{"compound": "As2 K2 Si1", "space_group": "Ibam, no. 72", "system": "at 600 K", "method": "r²SCAN+rVV10", "κL along a [W m-1 K-1]": 0.66, "κ_lat (b axis) [W m-1 K-1]": 0.54, "c-axis lattice thermal conductivity [W m-1 K-1]": 1.5}
{"compound": "Al4 Cr3", "space_group": "I4/mmm, no. 139", "method": "HSEsol", "magnetic moment [μ_B/atom]": 0.3}
{"compound": "aluminium nitride", "system": "Be incorporated on the Al sublattice complexed with Mg incorporated on the Al sublattice", "method": "HSE06", "remark": "shallow levels aren't counted", "maximum stable charge [e]": 1, "lower limit of the stable charge-state range [e]": -2}
{"compound": "N1 S1 Sc4 Se2", "space_group": "P2/m, no. 10", "method": "r2SCAN", "g(EF) [per eV per atom]": 0.39}